Simulation summary

orthorhombic CsNaPtBi2 [Cmcm] | r²SCAN+rVV10 | average Cs Bader charge: 0.67 e | average Na Bader charge: 0.83 e | average Pt Bader charge: -0.88 e | average Bi Bader charge: -0.31 e